Q: What does r2SCAN with HSE06 band edges give for a chlorine-for-oxygen substitution (Cl_O) in 2H delafossite copper indium oxide (growth conditions most conducive to defect formation) (remark: further charges may be stable)?
A: The E_form at the VBM (q = +1) is 1.03 eV and the E_form at the VBM (q = 0) is 2.61 eV.

Q: What does r2SCAN+rVV10 with HSE06 band edges give for a chlorine-for-sulfur substitution (Cl_S) in anorpiment (arsenic trisulfide) (Wyckoff position 2i (0.31, 0.78, 0.62), at the chemical potential limit that most favours the defect)?
A: The E_form at the VBM (q = +1) is 0.03 eV, the E_form at the VBM (q = 0) is 1.14 eV and the E_form at the VBM (q = -1) is 2.57 eV.

Q: What does r2SCAN with HSE06 band edges give for a calcium interstitial (Caᵢ) in chromatite (calcium chromate) (growth conditions most conducive to defect formation) (remark: further charges may be stable)?
A: The E_form at the VBM (q = +2) is -3.42 eV, the E_form at the VBM (q = +1) is -0.96 eV and the E_form at the VBM (q = 0) is 2.16 eV.

Q: What does r2SCAN with HSE06 band edges give for a boron-on-sulfur antisite defect (B_S) in Sr₃B₂S₆ [C2/c, no. 15] (8f site at (0.22, 0.31, 0.78), most favorable growth conditions for the defect) (remark: further charges may be stable)?
A: The E_form at the VBM (q = +3) is 1.49 eV, the E_form at the VBM (q = +2) is 2.04 eV, the E_form at the VBM (q = 0) is 4.52 eV, the E_form at the VBM (q = -1) is 7.15 eV and the E_form at the VBM (q = -2) is 10.43 eV.

Task: estimate the r2SCAN with HSE06 band edges result for an oxygen vacancy (V_O) in Mg₆GeO₈ [Fm3̄m, no. 225] (site 24e, (x, y, z) = (0.23, 0, 0), μ limit with the lowest defect E_form) (remark: further charges may be stable).
Answer: E_form at the VBM (q = +2) -3.31 eV, E_form at the VBM (q = +1) -0.46 eV and E_form at the VBM (q = 0) 2.96 eV

Task: estimate the r2SCAN with HSE06 band edges result for a manganese-for-gallium substitution (Mn_Ga) in chalcopyrite In₀.₅Ga₀.₅P (growth conditions most conducive to defect formation) (remark: further charges may be stable).
Answer: E_form at the VBM (q = -1) 1.48 eV and E_form at the VBM (q = -2) 4.17 eV

Task: estimate the r2SCAN with HSE06 band edges result for a cobalt-for-gallium substitution (Co_Ga) in indium gallium zinc oxide [R3m, no. 160] (growth conditions most conducive to defect formation).
Answer: E_form at the VBM (q = +2) -0.79 eV, E_form at the VBM (q = +1) -0.34 eV, E_form at the VBM (q = 0) 0.84 eV and E_form at the VBM (q = -1) 3.33 eV

Task: estimate the r2SCAN with HSE06 band edges result for F on O's site in AgAlGe2O6 [C2/c] (site 8f at 0.12 0.11 0.69, in equilibrium with the phases into which the crystal would decompose).
Answer: E_form at the VBM (q = +1) 0.28 eV and E_form at the VBM (q = -1) 4.91 eV

Task: estimate the r2SCAN with HSE06 band edges result for interstitial hydrogen (Hᵢ) in clinopyroxene magnesium metagermanate [C2/c, no. 15] (growth conditions most conducive to defect formation).
Answer: E_form at the VBM (q = +1) -2.07 eV and E_form at the VBM (q = -1) 5.91 eV

Q: What does r2SCAN+rVV10 with HSE06 band edges give for a scandium interstitial (Scᵢ) in Sc₂TeSe₂ [Immm, no. 71] (growth conditions most conducive to defect formation) (remark: further charges may be stable)?
A: The E_form at the VBM (q = +3) is -2.26 eV, the E_form at the VBM (q = +2) is -1.18 eV, the E_form at the VBM (q = +1) is 0.10 eV and the E_form at the VBM (q = 0) is 1.42 eV.

Q: What does r2SCAN+rVV10 with HSE06 band edges give for Cd on Mg's site in MgCd3Te4 [I-42m] (in the growth that favours it most)?
A: The E_form at the VBM (q = +2) is 0.80 eV and the E_form at the VBM (q = 0) is 0.00 eV.

Q: What does r2SCAN with HSE06 band edges give for interstitial hydrogen (Hᵢ) in cobalt triphosphide [Im3̄, no. 204] (growth conditions most conducive to defect formation) (remark: further charges may be stable)?
A: The E_form at the VBM (q = +1) is 2.15 eV and the E_form at the VBM (q = -1) is 2.24 eV.

Task: estimate the r2SCAN with HSE06 band edges result for an yttrium vacancy (V_Y) in YCuS₂ [Pnma, no. 62] (growth conditions most conducive to defect formation).
Answer: E_form at the VBM (q = -3) 5.21 eV

Task: estimate the r2SCAN with HSE06 band edges result for an oxygen vacancy (V_O) in LiNbO3-type lithium tantalate (growth conditions most conducive to defect formation) (remark: further charges may be stable).
Answer: E_form at the VBM (q = +2) -6.24 eV, E_form at the VBM (q = +1) -2.01 eV and E_form at the VBM (q = 0) 2.54 eV

Q: What does r2SCAN with HSE06 band edges give for a sulfur-on-zinc antisite defect (S_Zn) in sphalerite (zinc sulfide) (growth conditions most conducive to defect formation)?
A: The E_form at the VBM (q = +2) is 1.48 eV, the E_form at the VBM (q = +1) is 1.74 eV, the E_form at the VBM (q = 0) is 2.48 eV, the E_form at the VBM (q = -1) is 4.46 eV and the E_form at the VBM (q = -2) is 6.89 eV.

Q: What does r2SCAN with HSE06 band edges give for an oxygen interstitial (Oᵢ) in YSc₃O₆ [P2₁/m, no. 11] (growth conditions most conducive to defect formation) (remark: further charges may be stable)?
A: The E_form at the VBM (q = 0) is 2.74 eV, the E_form at the VBM (q = -1) is 5.33 eV and the E_form at the VBM (q = -2) is 7.21 eV.